- rock-salt scandium mononitride (space group Fm-3m, No. 225): r2SCAN+rVV10 magnetic moment 0.00 μB/formula unit
- nickel(II) orthosilicate (space group Fd-3m, No. 227): r2SCAN+U+rVV10 magnetic moment 0.00 μB/formula unit
- LiMgPdAl (space group P4/nmm): r2SCAN meta-GGA magnetic moment 0.00 μB/formula unit
- DyPtBi (space group F-43m): DFT (PBE) (remark: other calculations of this phase find no net moment) magnetic moment 4.82 μB/formula unit
- ZnCoMnF6 (space group P-31c): r2SCAN+U magnetic moment 2.00 μB/formula unit
- InYCa2S4 (space group C2/m, No. 12): HSEsol magnetic moment 0.00 μB/formula unit
- SnV4C2Se (space group P-6m2, No. 187): r2SCAN meta-GGA magnetic moment 0.00 μB/formula unit
- Mo3Li2S4 (space group P-1, No. 2): r2SCAN meta-GGA magnetic moment 0.00 μB/formula unit
- Ga4HgSb4Te (space group I-4, No. 82): r2SCAN+rVV10 magnetic moment 0.00 μB/formula unit
- YPS (space group Pnma, No. 62): HSE06 hybrid DFT magnetic moment 0.00 μB/formula unit
- Mo2ZrHfO8 (space group P2/m, No. 10): DFT (PBE) (remark: another spin order may be lower) magnetic moment 4.00 μB/formula unit
- Be4HgSe5 (space group P-4m2, No. 115): r2SCAN+rVV10 magnetic moment 0.00 μB/formula unit